Calculated properties

formula & space group & theory & √⟨u²⟩ per Cartesian component for Ag at 298 K [Å] & √⟨u²⟩ per Cartesian component for Mn at 298 K [Å] & √⟨u²⟩ per Cartesian component for V at 298 K [Å] & √⟨u²⟩ per Cartesian component for O at 298 K [Å] \\
\hline
AgMnVO$_4$ & Pnma, No. 62 & r2SCAN+U & 0.123 & 0.110 & 0.078 & 0.105 \\